Simulation summary

Calculations on Cr2 In1 Nb3 (No. 51) with r2SCAN yield a net magnetic moment μ of 0.00 Bohr magnetons per atom.
Calculations on Ag1 Fe1 O7 P2 (No. 14) with r2SCAN+U yield a net magnetic moment μ of 0.00 Bohr magnetons per atom.
With r2SCAN+U, we obtain for La3NiAl2O9 (P-3m1) a net magnetic moment μ of 0.07 Bohr magnetons per atom.
Calculations on Co2 Mn1 Pt9 (No. 123) with HSE03 yield a net magnetic moment μ of 0.94 Bohr magnetons per atom.
Calculations on rubidium ozonide (RbO$_{3}$) (No. 14) with r2SCAN+U yield a net magnetic moment μ of 0.00 Bohr magnetons per atom.
Calculations on Ge2 Ni1 Y6 (No. 189) with r2SCAN yield a net magnetic moment μ of 0.31 Bohr magnetons per atom.
Calculations on VMo2Pd8 (C2/m) with r2SCAN yield a net magnetic moment μ of 0.00 Bohr magnetons per atom.
Calculations on beryllium orthosilicate (Be$_{2}$SiO$_{4}$) (No. 62) with r2SCAN yield a net magnetic moment μ of 0.00 Bohr magnetons per atom.
With HSE06, we obtain for In1 Mn2 (No. 63) (remark: not the ground state; doubtful: it relaxed to a cell whose proportions differ from the given one's by over 8%) a net magnetic moment μ of 2.79 Bohr magnetons per atom.
Calculations on Cu2 Hf1 Zr1 (No. 1) with r2SCAN yield a net magnetic moment μ of 0.00 Bohr magnetons per atom.
With r2SCAN, we obtain for Pt8 V1 (No. 139) (remark: the magnetic order is undecided) a net magnetic moment μ of 0.02 Bohr magnetons per atom.
With r2SCAN+rVV10, we obtain for Rb2EuBr4 (Pbam) a net magnetic moment μ of 1.00 Bohr magnetons per atom.
Calculations on Mn1 Sb1 Sn2 Te5 (No. 36) with r2SCAN+rVV10 yield a net magnetic moment μ of 0.00 Bohr magnetons per atom.
Calculations on Co1 Ge2 Hf2 (No. 12) with r2SCAN yield a net magnetic moment μ of 0.00 Bohr magnetons per atom.
Calculations on Gd3 S7 Sc2 (No. 8) with r2SCAN yield a net magnetic moment μ of 0.58 Bohr magnetons per atom.
With r2SCAN+U, we obtain for Ni1 O6 Y3 (No. 10) a net magnetic moment μ of 0.00 Bohr magnetons per atom.
Calculations on Br2 O3 Si2 (No. 146) with r2SCAN yield a net magnetic moment μ of 0.00 Bohr magnetons per atom.
With r2SCAN, we obtain for Hf1 Ni1 Pd6 (No. 123) a net magnetic moment μ of 0.00 Bohr magnetons per atom.
Calculations on Mo2TiS6 (P-31m) (on the lattice of Hf2TiS6) with rev-vdW-DF2 yield a net magnetic moment μ of 0.03 Bohr magnetons per atom.
Calculations on Al3 P3 Si10 (No. 25) with r2SCAN+rVV10 yield a net magnetic moment μ of 0.00 Bohr magnetons per atom.
Calculations on Mn1 Tl12 (No. 204) with MGGAC yield a net magnetic moment μ of 0.32 Bohr magnetons per atom.
Calculations on In1 La2 Ni1 O6 (No. 26) with r2SCAN+U (remark: the magnetic order is undecided) yield a net magnetic moment μ of 0.10 Bohr magnetons per atom.
With optB86b-vdW, we obtain for iron pyrite (ferrous disulfide) a net magnetic moment μ of 0.00 Bohr magnetons per atom.
With r2SCAN, we obtain for Mn3Pt4Ni4 (Immm) (-0.75% biaxial strain in the (001) plane) (remark: not the ground state) a net magnetic moment μ of 1.37 Bohr magnetons per atom.